Simulation summary

## orthorhombic Ra2PbTiO6 (radium lead titanium oxide) (Amm2, orthorhombic)
DFT (r2SCAN) results
magnetic moment: 0.00 μB per formula unit

## orthorhombic Mn2Fe10Pt2CoNi (Imm2, orthorhombic)
BEEF-vdW results
remark: another spin order may be lower
total spin moment: 36.8 μB/formula unit

## tetragonal CoMn3 intermetallic (P4/nmm, tetragonal)
DFT (PBEsol) results
remark: doubtful
magnetic moment: 0.08 μB/formula unit

## rhombohedral CoPd intermetallic (R-3m, rhombohedral)
revTPSS results
magnetic moment: 2.18 μB per formula unit

## rhombohedral MnNbO3 (manganese niobium oxide) (R-3, rhombohedral)
DFT (LDA) results
remark: another spin order may be lower
net magnetic moment: 4.03 μB/formula unit

## rhombohedral MgCoO3 (magnesium cobalt oxide) (R-3, rhombohedral)
optPBE-vdW results
remark: other calculations of this phase find no net moment
net moment: 1.0 μB/formula unit

## orthorhombic U3Ni4Si4 (uranium nickel silicide) (Immm, orthorhombic)
DFT (r2SCAN) results
magnetic moment: 0.10 μB per formula unit

## cubic Pd2AgAl intermetallic (Fm-3m, cubic)
DFT (r2SCAN) results
magnetic moment: 0.00 μB/formula unit

## monoclinic Zn12W11TeO48 (C2, monoclinic)
r²SCANh results
total magnetic moment per formula unit: 0.00 μB

## Li4PdO4 (Pc)
DFT (r2SCAN) results
total spin moment: 0.00 μB/formula unit

## monoclinic As2SeS2 (P21/c, monoclinic)
r²SCAN+D4 results
total spin moment per formula unit: 0.00 μB

## Sn7SiO16 (Immm)
DFT (r2SCAN) results
net magnetisation: 0.00 μB per formula unit

## monoclinic Gd2MoO5 (gadolinium molybdenum oxide) (C2/m, monoclinic)
DFT (PBE) results
total spin moment: 0.00 μB per formula unit

## tetragonal FePt2Cu intermetallic (P4/mmm, tetragonal)
DFT (PBE) results
remark: not the ground state
net magnetisation: 3.96 μB per formula unit

## orthorhombic YCo2SiAs (Fmm2, orthorhombic)
PBEsol+SOC results
remark: another spin order may be lower
total magnetic moment: 1.11 μB/formula unit

## trigonal In2CrO3 (indium chromium oxide) (P-3, trigonal)
r²SCAN+U results
remark: the magnetic order is undecided
magnetic moment: 2.99 μB/formula unit

## hexagonal Ta2S (tantalum sulfide) (P63/mmc, hexagonal)
optB86b-vdW results
magnetic moment per formula unit: 0.00 μB

## hexagonal HoVB4 (holmium vanadium boride) (P6/mmm, hexagonal)
DFT (PBEsol) results
remark: 4f moments left out
total magnetic moment: 0.00 μB per formula unit

## tetragonal Ta4N5 (tantalum nitride) (I4/m, tetragonal)
DFT (r2SCAN) results
total spin moment: 0.00 μB/formula unit

## orthorhombic La2YbRu2 intermetallic (Cmmm, orthorhombic)
DFT (PBE) results
total magnetic moment per formula unit: 0.00 μB

## Cs7Fe4F15 (P21/c)
r²SCAN+U results
net magnetisation: 0.00 μB per formula unit

## CsBaSb (P-43m)
DFT (r2SCAN) results
total spin moment per formula unit: 0.00 μB

## hexagonal Ti3Pd2Sn3 intermetallic (P-62m, hexagonal)
DFT (r2SCAN) results
net moment: 0.00 μB/formula unit

## orthorhombic Pb5ZrCr4O15 (lead zirconium chromium oxide) (Cmm2, orthorhombic)
PBE+U results
total spin moment: 0.00 μB per formula unit

## trigonal TiCrAs2 (titanium chromium arsenide) (P-3m1, trigonal)
DFT (r2SCAN) results
net moment: 0.00 μB/formula unit

## cubic LiTaCoIn intermetallic (F-43m, cubic)
r²SCAN+rVV10 results
net moment per formula unit: 0.00 μB

## monoclinic FeNb2O6 (iron niobium oxide) (P21/c, monoclinic)
r²SCAN+U results
total magnetic moment: 0.00 μB per formula unit

## Li7N2F (Cmmm)
r²SCANh results
total spin moment: 0.00 μB/formula unit

## trigonal Ga7C (gallium carbide) (P-3m1, trigonal)
DFT (r2SCAN) results
total magnetic moment per formula unit: 0.00 μB

## tetragonal Mn6Ga2B (manganese gallium boride) (I4/mmm, tetragonal)
DFT (r2SCAN) results
total magnetic moment: 0.00 μB/formula unit

## tetragonal LaB2C2 (P4/mbm, tetragonal)
r²SCAN+rVV10 results
net magnetic moment: 0.00 μB/formula unit

## Cu12Sb4S13 (I-43m)
revPBE+D3 results
total magnetic moment: 0.00 μB per formula unit